B-type pentoxide-type Nb2O5(100) with a Ru(0001) overlayer
functional: r²SCAN+rVV10
remark: this method failed a lab check: a work of adhesion's change between two substrates
reversible work per unit area to separate the interface into two free surfaces: 1.57 J/m^2
effective work of adhesion min(W_sep, 2γ_metal): 1.57 J/m^2
wetting angle: 121 degrees

La3RhIn3Sn2 (P-62m)
functional: PBEsol+SOC
density of states N(E) averaged over approximately E_F ± 0.2 eV: 0.460 states/eV per atom

Ag4PtSe3 (C2/m)
functional: r²SCAN+rVV10
atomic volume: 20.3 Å³/atom

HfTiC2 (R-3m)
functional: DFT-r2SCAN
calculated density: 9.17 g/cc
decomposition energy ΔE_d (compound minus competing phases): 47 meV/atom
cohesive energy E_c: 7.55 eV per atom
N(E_F): 0.12 per eV per atom

RbCu3S2 (C2/m), conduction electrons
functional: HSE06 with spin–orbit coupling
(PF/τ)_max (300 K): 2.2 ×10¹⁰ W/(m K² s)
(PF/τ)_max (600 K): 7.2 ×10¹⁰ W/(m K² s)
(PF/τ)_max (900 K): 18 ×10¹⁰ W/(m K² s)

RbAgF3 (Pm-3m), u: 5.5, double counting: following, kelvin: 600
functional: PBEsol+DMFT at 600 K with U = 5.5 eV, paramagnetic
energy gap from paramagnetic DMFT: 1.2 eV
DMFT long-time local moment along one axis in the paramagnetic state, maximum over sites: 0.90 Bohr magnetons
highest DMFT-calculated instantaneous local moment along the quantization axis: 0.94 Bohr magnetons

2H-ScCuO2, +2.25% [0001]/[11-20] shear strain
functional: DFT-r2SCAN
frequency of the lowest Γ-point optical mode (negative values denote imaginary frequencies): 48.98 cm⁻¹

SrMgGe (Pnma), Li at the Sr position (LiSr), at the chemical potential limit most favorable to the defect
functional: r²SCAN with HSE06 band edges
E_f(q = 0, E_F = E_VBM): 0.53 eV
E_f(q = -1, E_F = E_VBM): 0.54 eV

Ba5Se4S (Immm), at 300 K
functional: r²SCAN+rVV10
a-axis κ_ph within one 100 nm crystallite: 3.8 W m⁻¹ K⁻¹
intragrain lattice thermal conductivity along b for a grain size of 100 nm: 3.8 W m⁻¹ K⁻¹
lattice thermal conductivity along the c axis within a single 100 nm grain: 2.8 W m⁻¹ K⁻¹

chalcopyrite GaAlP2, Ga vacancy (VGa), at the chemical potential limit most favorable to the defect
functional: r²SCAN with HSE06 band edges
remark: further charges may be stable
defect formation energy at mid-gap: 3.54 eV

Cs3ZnH5 (I4/mcm)
functional: DFT-r2SCAN
m*_DOS (electrons): 1.6 mₑ
effective DOS N_c (T = 300 K): 4.9e+19 cm^-3
E_CB2 − E_CB1: 0.00 eV
hole effective mass m_h*: 0.84 mₑ
valence band DOS mass: 0.81 mₑ
VB effective density of states at 300 K: 1.8e+19 cm^-3

Hf3Ga4 (Cmcm)
functional: DFT-r2SCAN
average imaginary part of the interband relative permittivity (800–2500 nm): 26

La4PdIn3 (P4/mmm)
functional: DFT-r2SCAN
electric field gradient (EFG) V_zz at palladium nuclei: 1.10 ×10²¹ V/m²
palladium electric field gradient (EFG) asymmetry parameter: 0.00
absolute value of eQV_zz/h at the palladium nucleus: 17.6 MHz
highest nuclear quadrupole resonance frequency of palladium: 5.28 MHz

Cu3S2 (Cm)
functional: DFT-r2SCAN
mean Bader charge on copper atoms: 0.53 e
mean Bader charge on sulfur atoms: -0.80 e

MnFe8 (I4/mmm)
functional: DFT-r2SCAN
modulus of rigidity (G): 58 GPa
elastic modulus (E): 155 GPa

Bi4O5S (P-1)
functional: r²SCAN+rVV10
calculated electronic band gap: 1.66 eV

MgNb3Fe8 (R3m)
functional: DFT-r2SCAN
logarithmic volume derivative of the magnetic moment: 1.32
bulk modulus: 148 GPa

BaGa4 (I4/mmm), La at the Ba position (LaBa), 1-in-5 replacement
functional: DFT-r2SCAN
cell parameter a: 4.546 Å
unit-cell parameter c: 10.61 Å
⟨d⟩ from the doped site to its 16 NNs: 3.454 Å
ΔV/V (per-atom volumes): -2.033 %

Fe3Pd4Cu (P4/mmm)
functional: DFT-r2SCAN
calculated density: 10.03 g/cc
decomposition energy ΔE_d (compound minus competing phases): 23 meV/atom
cohesive energy E_c: 4.41 eV per atom
N(E_F): 0.59 per eV per atom

Sc7CoBr12 (R-3), Hf at the Sc position (HfSc) (next to 5 Br and 1 Co), Hf doping level: 7.14%
functional: DFT-r2SCAN
total spin moment m_s of the cell: 1 Bohr magnetons
largest atomic spin magnetic moment: 0.449 Bohr magnetons

amorphous Zn0.5Ge0.26In0.13Sn0.11O1.435
functional: r²SCAN+rVV10
remark: a learned potential made the glass
harmonic vibrational heat capacity per unit mass at 500 K: 0.530 J/g·K
harmonic vibrational heat capacity per unit mass at 600 K: 0.547 J/g·K

TiMnCoGe (F-43m)
functional: GAM
frequency of the lowest Γ-point optical mode (negative values denote imaginary frequencies): 258.7 cm⁻¹

NaAgLi2ZrO4 (Cm)
functional: MACE-MPA-0 (machine-learned potential)
atomic volume: 12.8 Å³/atom

Ni2GaSe2S (Cc), at 300 K
functional: DFT-r2SCAN
median mean free path of heat-carrying phonons: 56 nm
median group speed of heat-conducting phonon modes: 2.4 km s⁻¹
median heat-carrier lifetime: 20 ps

junction between Si0.375Ge0.625 and Si0.4375Ge0.5625, coherently strained to (001)-oriented Si
functional: HSE06 with spin–orbit coupling
electron barrier from the first layer into the second layer: -0.0283 eV
hole barrier from the first layer into the second layer: 0.0691 eV
calculated E_g(first layer): 0.693 eV
calculated E_g(second layer): 0.733 eV

Mg2Rh5ZnP2 (P4/mbm)
functional: DFT-r2SCAN
electric field gradient (EFG) V_zz at magnesium nuclei: 0.71 ×10²¹ V/m²
magnesium electric field gradient (EFG) asymmetry parameter: 0.38
absolute value of eQV_zz/h at the magnesium nucleus: 3.41 MHz
highest nuclear quadrupole resonance frequency of magnesium: 0.996 MHz
electric field gradient (EFG) V_zz at zinc nuclei: 0.94 ×10²¹ V/m²
zinc electric field gradient (EFG) asymmetry parameter: 0.00

Zn4OTe3 (P-43m)
functional: DFT-PBEsol
atomic volume: 23.1 Å³/atom

IrPd3Sn4 (Pm)
functional: DFT-r2SCAN
Sn 5p orbital occupancy per atom: 2.5
mean energy of the filled tin 5p states measured from the Fermi level: -3.51 eV

amorphous Er0.5Mg0.5O0.91N0.23/1L WSe2 stack
functional: r²SCAN with hybrid band edges
remark: a learned potential made the glass; this method failed its lab check; 4f levels left out
conduction band offset (barrier for electrons): 2.204 eV
valence band offset (barrier for holes): -0.10 eV

tetraboron carbide (B4C) (Cm), valence-band holes
functional: PBEsol on HSE06 bands
remark: Along at least one direction, the mobility isn't converged; The power factor isn't converged with the carriers' mesh of wavevectors
carrier drift mobility (300 K): 550 cm²/(V s)
density-of-states-weighted mobility at 300 K: 270 cm²/(V s)
diffusivity at 300 K: 14 cm²/s
momentum relaxation time at 300 K: 170 fs
300 K effective mass for conductivity calculations: 0.56 mₑ
m*_DOS (all valleys, 300 K): 0.63 mₑ

Rb2SrI3Br (Immm)
functional: r²SCAN+rVV10
electron effective mass: 0.37 mₑ

TaCoNi (Imma)
functional: EAM (force field)
Debye temperature derived from elastic moduli: 334.5 K